Crystal  Space group  Functional  Result
Al2Zn9Ba3  Immm, orthorhombic  DFT (r2SCAN)  unscreened Drude plasma energy 3.18 eV; smallest eigenvalue of the unscreened plasma frequency tensor 2.56 eV; lowest volume plasmon energy Ep 10.53 eV; plasmonic quality factor −ε1/ε2 at 633 nm 0.32; solar absorptance αs (opaque) 36 %; visible transmittance T_vis at a film thickness of 10 nm 23 %
PbPd2Er2  P4/mbm, tetragonal  DFT (r2SCAN)  unscreened Drude plasma energy 4.50 eV; smallest eigenvalue of the unscreened plasma frequency tensor 3.77 eV; lowest volume plasmon energy Ep 13.32 eV; plasmonic quality factor −ε1/ε2 at 633 nm 0.03; solar absorptance αs (opaque) 40 %; visible transmittance T_vis at a film thickness of 10 nm 25 %
Ag2F3  R-3c, rhombohedral  DFT (r2SCAN)  unscreened Drude plasma energy 1.68 eV; smallest eigenvalue of the unscreened plasma frequency tensor 1.56 eV; lowest volume plasmon energy Ep 1.37 eV; width of the transparency window above the plasmon 0.14 eV; solar absorptance αs (opaque) 71 %; visible transmittance T_vis at a film thickness of 10 nm 93 %
SnPdNb  P63/mmc, hexagonal  DFT (r2SCAN)  unscreened Drude plasma energy 2.99 eV; smallest eigenvalue of the unscreened plasma frequency tensor 2.81 eV; lowest volume plasmon energy Ep 16.06 eV; solar absorptance αs (opaque) 47 %; visible transmittance T_vis at a film thickness of 10 nm 29 %; hyperbolic bandwidth 0.00 eV
Cu2YSb2  Cmcm, orthorhombic  DFT (r2SCAN)  unscreened Drude plasma energy 4.27 eV; smallest eigenvalue of the unscreened plasma frequency tensor 1.74 eV; lowest volume plasmon energy Ep 15.05 eV; solar absorptance αs (opaque) 43 %; visible transmittance T_vis at a film thickness of 10 nm 24 %; hyperbolic bandwidth 0.00 eV
ErMoB3  P21/m  DFT (r2SCAN)  unscreened Drude plasma energy 3.48 eV; smallest eigenvalue of the unscreened plasma frequency tensor 3.09 eV; lowest volume plasmon energy Ep 20.12 eV; solar absorptance αs (opaque) 47 %; visible transmittance T_vis at a film thickness of 10 nm 26 %; hyperbolic bandwidth 0.00 eV
ScAu2Zn2Ga  P-3m1  DFT (r2SCAN)  unscreened Drude plasma energy 5.40 eV; smallest eigenvalue of the unscreened plasma frequency tensor 5.29 eV; lowest volume plasmon energy Ep 12.65 eV; plasmonic quality factor −ε1/ε2 at 633 nm 0.60; solar absorptance αs (opaque) 29 %; visible transmittance T_vis at a film thickness of 10 nm 23 %
Pt4Sr3Ge4  Immm, orthorhombic  DFT (r2SCAN)  unscreened Drude plasma energy 3.82 eV; smallest eigenvalue of the unscreened plasma frequency tensor 2.33 eV; lowest volume plasmon energy Ep 13.43 eV; plasmonic quality factor −ε1/ε2 at 633 nm 0.65; solar absorptance αs (opaque) 43 %
Ru2LaP2  I4/mmm, tetragonal  DFT (r2SCAN)  unscreened Drude plasma energy 4.37 eV; smallest eigenvalue of the unscreened plasma frequency tensor 3.91 eV; lowest volume plasmon energy Ep 17.22 eV; solar absorptance αs (opaque) 51 %; visible transmittance T_vis at a film thickness of 10 nm 30 %; hyperbolic bandwidth 0.00 eV
In2Rh2Y  P21/m, monoclinic  DFT (r2SCAN)  unscreened Drude plasma energy 3.57 eV; smallest eigenvalue of the unscreened plasma frequency tensor 2.71 eV; lowest volume plasmon energy Ep 11.97 eV; plasmonic quality factor −ε1/ε2 at 633 nm 0.14; solar absorptance αs (opaque) 44 %; visible transmittance T_vis at a film thickness of 10 nm 31 %
Y2PdPt3Al4  P-4m2  DFT (r2SCAN)  unscreened Drude plasma energy 4.39 eV; smallest eigenvalue of the unscreened plasma frequency tensor 3.01 eV; lowest volume plasmon energy Ep 14.71 eV; plasmonic quality factor −ε1/ε2 at 633 nm 0.64; solar absorptance αs (opaque) 35 %; visible transmittance T_vis at a film thickness of 10 nm 37 %
CoPdSb4  P2/m  DFT (r2SCAN)  unscreened Drude plasma energy 3.68 eV; smallest eigenvalue of the unscreened plasma frequency tensor 2.61 eV; lowest volume plasmon energy Ep 17.18 eV; solar absorptance αs (opaque) 43 %; visible transmittance T_vis at a film thickness of 10 nm 15 %; hyperbolic bandwidth 0.00 eV
Zn2AgFe  P4/mmm, tetragonal  DFT (r2SCAN)  unscreened Drude plasma energy 5.53 eV; smallest eigenvalue of the unscreened plasma frequency tensor 4.75 eV; lowest volume plasmon energy Ep 12.04 eV; plasmonic quality factor −ε1/ε2 at 633 nm 0.29; solar absorptance αs (opaque) 33 %; visible transmittance T_vis at a film thickness of 10 nm 22 %
Zr3Y5  Cmmm, orthorhombic  DFT (r2SCAN)  unscreened Drude plasma energy 2.90 eV; smallest eigenvalue of the unscreened plasma frequency tensor 2.68 eV; lowest volume plasmon energy Ep 13.75 eV; plasmonic quality factor −ε1/ε2 at 633 nm 0.20; solar absorptance αs (opaque) 38 %; visible transmittance T_vis at a film thickness of 10 nm 27 %
In5Cu2Ca  Immm, orthorhombic  DFT (r2SCAN)  unscreened Drude plasma energy 5.09 eV; smallest eigenvalue of the unscreened plasma frequency tensor 4.42 eV; lowest volume plasmon energy Ep 11.62 eV; plasmonic quality factor −ε1/ε2 at 633 nm 0.68; solar absorptance αs (opaque) 29 %; visible transmittance T_vis at a film thickness of 10 nm 15 %
Zn2SrGe2  P4/nmm, tetragonal  DFT (r2SCAN)  unscreened Drude plasma energy 5.14 eV; smallest eigenvalue of the unscreened plasma frequency tensor 1.63 eV; lowest volume plasmon energy Ep 13.48 eV; solar absorptance αs (opaque) 44 %; visible transmittance T_vis at a film thickness of 10 nm 21 %; hyperbolic bandwidth 0.51 eV
PdRhB  C2/m, monoclinic  DFT (r2SCAN)  unscreened Drude plasma energy 5.09 eV; smallest eigenvalue of the unscreened plasma frequency tensor 4.59 eV; lowest volume plasmon energy Ep 21.62 eV; plasmonic quality factor −ε1/ε2 at 633 nm 0.35; solar absorptance αs (opaque) 37 %; visible transmittance T_vis at a film thickness of 10 nm 26 %
In5Hf4Mg  P4/mmm, tetragonal  DFT (r2SCAN)  unscreened Drude plasma energy 4.35 eV; smallest eigenvalue of the unscreened plasma frequency tensor 2.88 eV; lowest volume plasmon energy Ep 13.65 eV; solar absorptance αs (opaque) 42 %; visible transmittance T_vis at a film thickness of 10 nm 21 %; hyperbolic bandwidth 0.00 eV
Rh4Cr  I4/mmm, tetragonal  DFT (r2SCAN)  unscreened Drude plasma energy 5.36 eV; smallest eigenvalue of the unscreened plasma frequency tensor 3.28 eV; lowest volume plasmon energy Ep 9.23 eV; plasmonic quality factor −ε1/ε2 at 633 nm 0.84; solar absorptance αs (opaque) 22 %; visible transmittance T_vis at a film thickness of 10 nm 11 %
AuAg2Pd  P4/mmm, tetragonal  DFT (r2SCAN)  unscreened Drude plasma energy 6.98 eV; smallest eigenvalue of the unscreened plasma frequency tensor 6.85 eV; plasmonic quality factor −ε1/ε2 at 633 nm 0.75; solar absorptance αs (opaque) 33 %; visible transmittance T_vis at a film thickness of 10 nm 37 %; hyperbolic bandwidth 0.00 eV
BePa2B10  Pbam, orthorhombic  DFT (r2SCAN)  unscreened Drude plasma energy 3.33 eV; smallest eigenvalue of the unscreened plasma frequency tensor 3.11 eV; lowest volume plasmon energy Ep 19.39 eV; solar absorptance αs (opaque) 49 %; visible transmittance T_vis at a film thickness of 10 nm 39 %; hyperbolic bandwidth 0.00 eV
C15 NaPt2  Fd-3m  DFT (r2SCAN)  unscreened Drude plasma energy 5.55 eV; lowest volume plasmon energy Ep 21.10 eV; plasmonic quality factor −ε1/ε2 at 633 nm 0.77; solar absorptance αs (opaque) 30 %; visible transmittance T_vis at a film thickness of 10 nm 21 %; average interband ε₂ between 800 and 2500 nm 37
GaCuCaSr  Amm2, orthorhombic  DFT (r2SCAN)  unscreened Drude plasma energy 3.86 eV; smallest eigenvalue of the unscreened plasma frequency tensor 2.06 eV; lowest volume plasmon energy Ep 10.20 eV; plasmonic quality factor −ε1/ε2 at 633 nm 0.79; solar absorptance αs (opaque) 41 %; visible transmittance T_vis at a film thickness of 10 nm 50 %
NbHf4C5  R-3m, rhombohedral  DFT (r2SCAN)  unscreened Drude plasma energy 4.06 eV; smallest eigenvalue of the unscreened plasma frequency tensor 3.71 eV; lowest volume plasmon energy Ep 21.83 eV; solar absorptance αs (opaque) 53 %; visible transmittance T_vis at a film thickness of 10 nm 33 %; hyperbolic bandwidth 0.00 eV
In3Ag3Ba  Pmmn, orthorhombic  DFT (r2SCAN)  unscreened Drude plasma energy 4.31 eV; smallest eigenvalue of the unscreened plasma frequency tensor 3.56 eV; lowest volume plasmon energy Ep 9.90 eV; plasmonic quality factor −ε1/ε2 at 633 nm 0.64; solar absorptance αs (opaque) 31 %; visible transmittance T_vis at a film thickness of 10 nm 29 %
Zn8Cu4Hf  I4/mmm, tetragonal  DFT (r2SCAN)  unscreened Drude plasma energy 4.74 eV; smallest eigenvalue of the unscreened plasma frequency tensor 4.50 eV; lowest volume plasmon energy Ep 13.36 eV; plasmonic quality factor −ε1/ε2 at 633 nm 0.82; solar absorptance αs (opaque) 32 %; visible transmittance T_vis at a film thickness of 10 nm 33 %
FeNi2Au  Pmmm  DFT (r2SCAN)  unscreened Drude plasma energy 6.12 eV; smallest eigenvalue of the unscreened plasma frequency tensor 5.80 eV; plasmonic quality factor −ε1/ε2 at 633 nm 0.46; solar absorptance αs (opaque) 32 %; visible transmittance T_vis at a film thickness of 10 nm 19 %; hyperbolic bandwidth 0.00 eV
CuPd3Zr2  P4mm, tetragonal  DFT (r2SCAN)  unscreened Drude plasma energy 4.01 eV; smallest eigenvalue of the unscreened plasma frequency tensor 3.31 eV; lowest volume plasmon energy Ep 11.13 eV; solar absorptance αs (opaque) 51 %; visible transmittance T_vis at a film thickness of 10 nm 30 %; hyperbolic bandwidth 0.00 eV
TaNbRuPt  Pmmm  DFT (r2SCAN)  unscreened Drude plasma energy 7.10 eV; smallest eigenvalue of the unscreened plasma frequency tensor 6.93 eV; lowest volume plasmon energy Ep 13.45 eV; solar absorptance αs (opaque) 36 %; visible transmittance T_vis at a film thickness of 10 nm 14 %; hyperbolic bandwidth 0.00 eV
PdMg3Ca  Cmmm, orthorhombic  DFT (r2SCAN)  unscreened Drude plasma energy 5.40 eV; smallest eigenvalue of the unscreened plasma frequency tensor 4.90 eV; lowest volume plasmon energy Ep 9.17 eV; plasmonic quality factor −ε1/ε2 at 633 nm 1.5; solar absorptance αs (opaque) 23 %; visible transmittance T_vis at a film thickness of 10 nm 40 %
Sc2PdAgGa4  Amm2  DFT (r2SCAN)  unscreened Drude plasma energy 3.43 eV; smallest eigenvalue of the unscreened plasma frequency tensor 2.48 eV; lowest volume plasmon energy Ep 13.89 eV; plasmonic quality factor −ε1/ε2 at 633 nm 0.01; solar absorptance αs (opaque) 43 %; visible transmittance T_vis at a film thickness of 10 nm 22 %
Zn12Mg  I4/mmm, tetragonal  DFT (r2SCAN)  unscreened Drude plasma energy 6.78 eV; smallest eigenvalue of the unscreened plasma frequency tensor 6.38 eV; lowest volume plasmon energy Ep 11.85 eV; plasmonic quality factor −ε1/ε2 at 633 nm 1.0; solar absorptance αs (opaque) 18 %; visible transmittance T_vis at a film thickness of 10 nm 11 %